First-principles data

- BaSr₂PbF₈ (I4/mmm): r2SCAN volume of the unit cell (Z = 2) 416.2 Å³
- YGe2VTe6 (Fdd2): r2SCAN volume of the unit cell 2632 Å³, number of formula units Z 8